According to r2SCAN meta-GGA, kotoite (magnesium orthoborate) (Mg3(BO3)2) has a vibrational entropy (50 K) of 2 J/(mol K), a vibrational entropy (100 K) of 18 J/(mol K), a vibrational entropy (200 K) of 76 J/(mol K), a vibrational entropy (298 K) of 135 J/(mol K), a vibrational entropy (600 K) of 278 J/(mol K) and a vibrational entropy (1000 K) of 405 J/(mol K).

At the r2SCAN meta-GGA level, BaUO2(PO4)F in P2_1/c shows a vibrational entropy (50 K) of 27 J/(mol K), a vibrational entropy (100 K) of 77 J/(mol K), a vibrational entropy (200 K) of 164 J/(mol K), a vibrational entropy (298 K) of 231 J/(mol K), a vibrational entropy (600 K) of 375 J/(mol K) and a vibrational entropy (1000 K) of 494 J/(mol K).